DFT results

HSE06 predicts that Br on Se's site in CdSe (P63mc) (site 2b at 1/3 2/3 0.44) has a transition level above valence band (+1/0) of 1.54 eV and a transition level below conduction band (+1/0) of 0.02 eV.
DD-RSH-CAM gives Ca vacancy in Ca3SbBO3 (P63/mmc) (site 4f at 1/3 2/3 0.61) (remark: further charges may be stable) a transition level above valence band (-1/-2) of 1.05 eV and a transition level below conduction band (-1/-2) of 2.39 eV.